CTeZr3 [Cmcm] by DFT (r2SCAN) => energy above hull (E_hull) 0.0 meV per atom, E_coh per atom 6.29 eV atom⁻¹, total DOS at the Fermi energy 0.29 per eV per atom, bare linear specific-heat coefficient γb 3.40 mJ/(mol K²), ρ 7.28 g/cm^3, ΔHf (incl. SOC) -0.896 eV atom⁻¹
Ga3Ir4MnY2 [P-4m2] by DFT (r2SCAN) => energy above hull (E_hull) 26 meV per atom, E_coh per atom 5.61 eV atom⁻¹, total DOS at the Fermi energy 0.36 per eV per atom, bare linear specific-heat coefficient γb 8.6 mJ/(mol K²), ρ 11.21 g/cm^3, ΔHf (incl. SOC) -0.745 eV atom⁻¹